We ran r²SCAN on Pd5Si2 (C2/c, monoclinic) and found that its stiffness coefficient c11 is 239 GPa, its stiffness coefficient c12 is 150 GPa, its stiffness coefficient c13 is 117 GPa, its stiffness coefficient c22 is 204 GPa, its stiffness coefficient c23 is 173 GPa and its stiffness coefficient c33 is 197 GPa.

We ran r²SCAN on Ba4ZnTiTa2O12 (P4/mmm, tetragonal) and found that its stiffness coefficient c11 is 297 GPa, its stiffness coefficient c12 is 81.1 GPa, its stiffness coefficient c13 is 113 GPa, its stiffness coefficient c33 is 256 GPa, its stiffness coefficient c44 is 105 GPa and its stiffness coefficient c66 is 73.0 GPa.

When Ti5Sn3 (P6_3/mcm, hexagonal) is calculated with r²SCAN, the stiffness coefficient c11 is 197 GPa, the stiffness coefficient c12 is 117 GPa, the stiffness coefficient c13 is 45.6 GPa, the stiffness coefficient c33 is 221 GPa and the stiffness coefficient c44 is 52.7 GPa.

When AgZn2WO6 (C2/m, monoclinic) is calculated with r²SCAN, the stiffness coefficient c44 is 36.5 GPa, the stiffness coefficient c55 is 73.0 GPa, the stiffness coefficient c66 is 48.0 GPa, the stiffness coefficient c15 is -73.1 GPa, the stiffness coefficient c25 is -28.1 GPa and the stiffness coefficient c35 is -25.8 GPa.

We ran r²SCAN on BaZnIn2Al (I-4m2, tetragonal) (remark: elastically unstable) and found that its stiffness coefficient c11 is 63.8 GPa, its stiffness coefficient c12 is 47.7 GPa, its stiffness coefficient c13 is 33.6 GPa, its stiffness coefficient c33 is 74.2 GPa, its stiffness coefficient c44 is -8.1 GPa and its stiffness coefficient c66 is 25.8 GPa.

We ran r2SCAN+U on MgFeF6 (P-1, triclinic) and found that its stiffness coefficient c45 is -1.9 GPa, its stiffness coefficient c46 is -2.9 GPa and its stiffness coefficient c56 is -28.1 GPa.

We ran r2SCAN+rVV10 on CaSn5Se6 (C2/m, monoclinic) and found that its stiffness coefficient c46 is 21.1 GPa.

When Zn(BF4)F (C2/c, monoclinic) is calculated with r²SCAN, the stiffness coefficient c11 is 98.5 GPa, the stiffness coefficient c12 is 8.9 GPa, the stiffness coefficient c13 is 45.8 GPa, the stiffness coefficient c22 is 29.2 GPa, the stiffness coefficient c23 is 14.8 GPa and the stiffness coefficient c33 is 98.0 GPa.

We ran r2SCAN and HSE06 on lithium ozonide (Imm2, orthorhombic) and found that its stiffness coefficient c11 is 59.6 GPa, its stiffness coefficient c12 is 15.5 GPa, its stiffness coefficient c13 is 19.8 GPa, its stiffness coefficient c22 is 178 GPa, its stiffness coefficient c23 is 30.1 GPa and its stiffness coefficient c33 is 71.2 GPa.

When TaNb4Cu4Si4 (I4/m, tetragonal) is calculated with r²SCAN, the stiffness coefficient c16 is 4.6 GPa.

We ran r²SCAN on WMoCo6 (P-6m2, hexagonal) and found that its stiffness coefficient c11 is 437 GPa, its stiffness coefficient c12 is 184 GPa, its stiffness coefficient c13 is 122 GPa, its stiffness coefficient c33 is 457 GPa and its stiffness coefficient c44 is 110 GPa.

We ran r2SCAN+rVV10 on CuAlP2S6 (R3, rhombohedral) and found that its stiffness coefficient c15 is 2.1 GPa.

When KHg(SCN)3 (P2_1/m, monoclinic) is calculated with r²SCAN, the stiffness coefficient c46 is 1.1 GPa.

We ran r²SCAN on Sc3Cu2Ga2 (Immm, orthorhombic) and found that its stiffness coefficient c44 is 62.6 GPa, its stiffness coefficient c55 is 32.4 GPa and its stiffness coefficient c66 is 75.4 GPa.

We ran r²SCAN on Zr6PtAs2 (P-62m, hexagonal) and found that its stiffness coefficient c11 is 224 GPa, its stiffness coefficient c12 is 93.1 GPa, its stiffness coefficient c13 is 93.7 GPa, its stiffness coefficient c33 is 199 GPa and its stiffness coefficient c44 is 82.5 GPa.

When distrontium divanadate (P-1, triclinic) is calculated with r²SCAN, the stiffness coefficient c11 is 165 GPa, the stiffness coefficient c12 is 42.3 GPa, the stiffness coefficient c13 is 50.5 GPa, the stiffness coefficient c22 is 141 GPa, the stiffness coefficient c23 is 42.5 GPa and the stiffness coefficient c33 is 127 GPa.

We ran r2SCAN+rVV10 on YIn2GeTe4 (P2/m, monoclinic) and found that its stiffness coefficient c44 is 33.2 GPa, its stiffness coefficient c55 is 34.8 GPa, its stiffness coefficient c66 is 24.4 GPa, its stiffness coefficient c15 is -11.9 GPa, its stiffness coefficient c25 is 15.1 GPa and its stiffness coefficient c35 is 3.2 GPa.

We ran r2SCAN+U on SrCaCo(PO4)2 (P-1, triclinic) and found that its stiffness coefficient c44 is 45.5 GPa, its stiffness coefficient c55 is 41.0 GPa, its stiffness coefficient c66 is 31.3 GPa, its stiffness coefficient c14 is 7.3 GPa, its stiffness coefficient c15 is 11.1 GPa and its stiffness coefficient c16 is 3.2 GPa.

We ran r2SCAN+rVV10 on In2(O2)F6 (Fmmm, orthorhombic) (remark: elastically unstable) and found that its stiffness coefficient c11 is 130 GPa, its stiffness coefficient c12 is 14.1 GPa, its stiffness coefficient c13 is 1.6 GPa, its stiffness coefficient c22 is 207 GPa, its stiffness coefficient c23 is 6.4 GPa and its stiffness coefficient c33 is 6.7 GPa.

We ran r²SCAN on copper(II) orthoarsenate (P-1, triclinic) and found that its stiffness coefficient c11 is 159 GPa, its stiffness coefficient c12 is 54.6 GPa, its stiffness coefficient c13 is 70.3 GPa, its stiffness coefficient c22 is 106 GPa, its stiffness coefficient c23 is 49.9 GPa and its stiffness coefficient c33 is 162 GPa.

When rock-salt terbium monosulfide is calculated with r²SCAN, the stiffness coefficient c11 is 257 GPa, the stiffness coefficient c12 is 27.8 GPa and the stiffness coefficient c44 is 24.4 GPa.

We ran r2SCAN+rVV10 on Rb2CuBr2Cl2 (Cmce, orthorhombic) and found that its stiffness coefficient c11 is 43.7 GPa, its stiffness coefficient c12 is 10.4 GPa, its stiffness coefficient c13 is 10.4 GPa, its stiffness coefficient c22 is 36.8 GPa, its stiffness coefficient c23 is 8.0 GPa and its stiffness coefficient c33 is 36.8 GPa.

We ran r²SCAN on Ba2AgIn (P2_1/m, monoclinic) and found that its stiffness coefficient c11 is 39.2 GPa, its stiffness coefficient c12 is 12.0 GPa, its stiffness coefficient c13 is 17.4 GPa, its stiffness coefficient c22 is 47.9 GPa, its stiffness coefficient c23 is 15.3 GPa and its stiffness coefficient c33 is 34.4 GPa.

When Y2BC2 (I4/mmm) is calculated with r²SCAN, the stiffness coefficient c11 is 258 GPa, the stiffness coefficient c12 is 70.5 GPa, the stiffness coefficient c13 is 29.1 GPa, the stiffness coefficient c33 is 321 GPa, the stiffness coefficient c44 is 5.1 GPa and the stiffness coefficient c66 is 112 GPa.

We ran r²SCAN on CuMnS4 (P21/c) and found that its stiffness coefficient c44 is 42.3 GPa, its stiffness coefficient c55 is 44.0 GPa, its stiffness coefficient c66 is 44.6 GPa, its stiffness coefficient c15 is 7.5 GPa, its stiffness coefficient c25 is -3.1 GPa and its stiffness coefficient c35 is -5.0 GPa.

We ran r²SCAN on Ba8GaGe2 (C2/m, monoclinic) and found that its stiffness coefficient c11 is 27.3 GPa, its stiffness coefficient c12 is 11.8 GPa, its stiffness coefficient c13 is 10.0 GPa, its stiffness coefficient c22 is 32.8 GPa, its stiffness coefficient c23 is 10.6 GPa and its stiffness coefficient c33 is 26.4 GPa.

When Ba6Si2O (P2_1/c, monoclinic) is calculated with r²SCAN, the stiffness coefficient c44 is 16.7 GPa, the stiffness coefficient c55 is 13.0 GPa, the stiffness coefficient c66 is 13.9 GPa, the stiffness coefficient c15 is 0.4 GPa, the stiffness coefficient c25 is 1.0 GPa and the stiffness coefficient c35 is -1.9 GPa.

We ran r²SCAN on Ba2TaO3N (Cmcm, orthorhombic) and found that its stiffness coefficient c44 is 80.2 GPa, its stiffness coefficient c55 is 40.3 GPa and its stiffness coefficient c66 is 40.2 GPa.

We ran r2SCAN+U+rVV10 on CrBr2Cl (C2/m, monoclinic) and found that its stiffness coefficient c46 is -0.9 GPa.

When MnSeO4·5H2O (P-1) is calculated with r2SCAN+U+rVV10, the stiffness coefficient c44 is 12.3 GPa, the stiffness coefficient c55 is 18.6 GPa, the stiffness coefficient c66 is 17.3 GPa, the stiffness coefficient c14 is -0.7 GPa, the stiffness coefficient c15 is -1.1 GPa and the stiffness coefficient c16 is 1.3 GPa.

We ran r²SCAN on La5YIn6 (Immm, orthorhombic) and found that its stiffness coefficient c44 is 42.0 GPa, its stiffness coefficient c55 is 6.3 GPa and its stiffness coefficient c66 is 39.7 GPa.

When FeGa2Se3S (P1) is calculated with r²SCAN, the stiffness coefficient c45 is 0.1 GPa, the stiffness coefficient c46 is -0.1 GPa and the stiffness coefficient c56 is 0.4 GPa.